DFT results

formula, space group, case, functional, result
Al4Ir3, Pnma, no spin, r2SCAN, density 10.69 g/cm³; cohesive energy 5.84 eV/atom; states at Fermi level 0.45 per eV per atom
C16H8Ag2F6N2O4, C2/c, -, r2SCAN+rVV10, hole density of states mass 9.1 m_e; effective density of valence states at 300 K 6.8e+20 per cm³; distance to the next valence band 0.00 eV
TaNa5S4Br2, Amm2, -, r2SCAN+SOC, valence spin splitting 0.00 meV; conduction spin splitting 10 meV; conduction spin splitting coefficient α 0.15 eV Å
PuRb2Cl5, Pnma, -, r2SCAN+U, site moments (Pu) 4.73 μB
ZnSe, -, In-H pair (In_Zn–H_i), HSE06, transition level above valence band (+2/0) 1.06 eV; transition level below conduction band (+2/0) 1.36 eV
CN6O, Pnma, at 3 GPa, rev-vdW-DF2, calculated band gap 3.25 eV
CrMnOF2, P1, -, r2SCAN+U, net moment 0.00 μB/atom
Al2PtTi3C, Fd-3m, -, r2SCAN, bulk modulus 180 GPa
Sn2Zn3La3, Cmcm, -, r2SCAN, "electrons per atom (filled shells, Sn 5s) 1.4; band centre from the Fermi level (filled shells, Sn 5s) -7.40 eV; electrons per atom (filled shells, Sn 5p) 3.4; band centre from the Fermi level (filled shells, Sn 5p) -2.01 eV"
WSeS, P-3m1, substitutional F on the Se site, r2SCAN+rVV10 with HSE06 band edges, transition level above valence band (+1/0) 0.54 eV; transition level below conduction band (+1/0) 0.85 eV; transition level above valence band (0/-1) 1.29 eV; transition level below conduction band (0/-1) 0.10 eV
RbF·H2O(101), Pnma, "terminated by RbO2 over 2 H, from the bulk band edges", HSE06, surface electron affinity 0.37 eV
Zn2CuNi, Cmmm, -, r2SCAN, states at the Fermi level 0.42 per eV per atom